{"compound": "orthorhombic Ba3PtN", "space_group": "Pnma, No. 62", "method": "r2SCAN+rVV10", "net magnetic moment per f.u. [μB]": 0.00}
{"compound": "hexagonal Mn2Mo3O8", "space_group": "P6_3mc, No. 186", "method": "DFT (LDA)", "magnetic moment per formula unit [μB]": 0.00}
{"compound": "cubic CaBi4Cu3O12", "space_group": "Im-3, No. 204", "method": "DFT (r2SCAN)", "net magnetisation [μB per formula unit]": 0.00}
{"compound": "orthorhombic Na2CaCl4", "space_group": "Pbam, No. 55", "method": "r2SCAN+rVV10", "total magnetic moment [μB/formula unit]": 0.00}
{"compound": "monoclinic BaV2O5", "space_group": "C2, No. 5", "method": "PBE+U", "total magnetic moment per formula unit [μB]": 0.00}
{"compound": "MnZr4S8", "space_group": "R-3m", "method": "DFT (r2SCAN)", "magnetic moment per formula unit [μB]": 0.00}
{"compound": "La2SnSe", "space_group": "I41/amd", "method": "r2SCAN+rVV10", "net magnetic moment per f.u. [μB]": 0.00}
{"compound": "tetragonal NbNi9Zn2", "space_group": "P4/mmm, No. 123", "method": "rSCAN", "remark": "another spin order may be lower", "net magnetic moment per f.u. [μB]": 2.19}
{"compound": "Mn2SbP2", "space_group": "P63/mmc", "method": "vdW-DF2", "remark": "another spin order may be lower", "total spin moment [μB/formula unit]": 4.18}
{"compound": "tetragonal BaNiSi3", "space_group": "I4mm, No. 107", "method": "DFT (r2SCAN)", "total spin moment [μB per formula unit]": 0.00}
{"compound": "tetragonal VNi5", "space_group": "P4/mmm, No. 123", "method": "WC", "remark": "another spin order may be lower", "magnetic moment per formula unit [μB]": 2.09}
{"compound": "orthorhombic ZnGe(NH3)2(S4)S2", "space_group": "I2_12_12_1, No. 24", "method": "hybrid DFT (HSE06)", "net magnetisation [μB per formula unit]": 0.00}
{"compound": "Hf4FeSi", "space_group": "P4/mcc", "method": "DFT (r2SCAN)", "total magnetic moment [μB per formula unit]": 0.86}
{"compound": "SrZnSi", "space_group": "P63/mmc", "method": "DFT (r2SCAN)", "net moment [μB/formula unit]": 0.00}
{"compound": "Sr3Fe2O4F4", "space_group": "Imm2", "method": "r2SCAN+U", "total magnetic moment per formula unit [μB]": 0.00}
{"compound": "Ti4Nb13", "space_group": "I4/m", "method": "DFT (PBEsol)", "total magnetic moment per formula unit [μB]": 0.00}